Crystal & Space group & Method & Volume of the conventional unit cell (Z = 6) [Å³] \\
\hline
K2BiPaO6 & P23 & DFT (r2SCAN) & 1088 \\